Computed values

CeSH (space group P6_3/mmc, no. 194) by DFT-LDA -> cell volume (6 atoms) 92.92 Å³
Ga2SeTe2 (space group Cm) by BEEF-vdW -> cell volume 317.2 Å³, number of formula units Z 2
magnesium dioxide (space group Cmcm, no. 63) by CHGNet 0.3.0 (machine-learned potential) -> cell volume (Z = 4) 128.2 Å³, volume per atom 10.69 Å³
Ag2CuSbS4 (space group I-42m, no. 121) by HSE -> cell volume 364.4 Å³, number of formula units Z 2
Ti4Fe2CN (space group P-3m1) by SevenNet-0 (machine-learned potential) -> cell volume (Z = 1) 96.17 Å³
MgGeSb2 (space group Pna2_1, no. 33) by r²SCAN -> cell volume (Z = 4) 504.1 Å³
NbCuNi6 (space group Cmmm) by HSE -> cell volume (16 atoms) 182.6 Å³
Pt2Cu2AsPS4 (space group Cm, no. 8) by HISS+SOC -> cell volume (20 atoms) 336.3 Å³
Sc6SbAs2Se3 (space group C2/m) by r²SCAN -> cell volume (Z = 2) 511.9 Å³, volume per atom 21.33 Å³
C10H18CdN4O8 (space group C2/m, no. 12) by r²SCAN+rVV10 -> cell volume 720.8 Å³, number of formula units Z 2
Al5GaSb2As4 (space group P3m1) by PET-OMAD-S (machine-learned potential) -> cell volume 298.5 Å³, number of formula units Z 1
cesium aluminum bromide (space group Pnma, no. 62) by GGA-PBEsol -> cell volume 892.9 Å³, number of formula units Z 4